Computed values

crystal & symmetry & method & net spin moment with SOC [μB per formula unit] \\
\hline
rhombohedral Y$_{4}$TeS$_{2}$ & R$\bar{3}$m & r2SCAN+rVV10 & 0.19 \\
La3Ir4Sn4 & I-43m & r2SCAN & 0.95 \\
orthorhombic intermetallic Ba$_{4}$Ga$_{3}$Sn & Pmm2 & r2SCAN & 1.41 \\
monoclinic intermetallic La$_{3}$PtCu & C2/m & r2SCAN & 0.53 \\
hexagonal intermetallic Y$_{6}$RhSn$_{2}$ & P$\bar{6}$2m & r2SCAN & 2.65 \\
Ni9Zn2Sn & P4/mmm & r2SCAN & 3.40 \\
monoclinic intermetallic NiIrGa & C2/m & r2SCAN & 0.55 \\
Y8PtSb3Te4 & R-3m & r2SCAN+rVV10 & 1.11 \\
rhombohedral Pu$_{7}$PBr$_{12}$ & R$\bar{3}$ & r2SCAN+U & 40.03 \\
triclinic intermetallic V$_{2}$Ni$_{4}$Pt$_{3}$ & P$\bar{1}$ & r2SCAN & 0.83 \\